| formula | space group | functional | result |
|---|---|---|---|
| orthorhombic Hf₅N₂Sc₂Zr | Amm2 | PET-OMat-S (machine-learned potential) | unit cell volume 372.8 Å³; number of atoms in the cell 20 |
| Bi3O2Te3 | I4/mmm | r2SCAN+rVV10 | unit cell volume (Z = 4) 844.5 Å³ |
| rhombohedral Bi₂Se₆Sr₃ | R3̄m | HSE06+D3 | unit-cell volume (hexagonal axes, Z = 3) 983.0 Å³ |
| Hf2ZrRh | P4/mmm | r2SCAN meta-GGA | unit cell volume (Z = 1) 78.68 Å³ |
| monoclinic HfLaO₆Sb | C2 | r2SCAN+rVV10 | cell volume 500.4 Å³; number of formula units Z 4 |
| tetragonal FeGaZr₄ | P4/mcc | DFT (PBEsol) | unit cell volume 227.2 Å³; number of atoms in the cell 12 |
| monoclinic CNO₅ReTi | Cm | r2SCAN+rVV10 | volume of the unit cell 259.6 Å³; number of atoms in the cell 18 |
| inverse Heusler AlCoTi₂ | - | SevenNet-0 (machine-learned potential) | unit cell volume (16 atoms) 230.5 Å³ |
| orthorhombic Cu₆GaGe | Pmm2 | r2SCAN meta-GGA | unit cell volume 98.20 Å³; number of atoms in the cell 8 |
| hexagonal N₃NbTa₂ | P6̄2m | DFT (PBEsol) | cell volume V 67.23 Å³; number of atoms in the cell 6 |
| cubic AlCuPtZr | F4̄3m | HISS | unit cell volume (16 atoms) 252.8 Å³ |
| trigonal CNTa₂ | P3m1 | PET-OMat-S (machine-learned potential) | volume of the unit cell (Z = 1) 54.82 Å³ |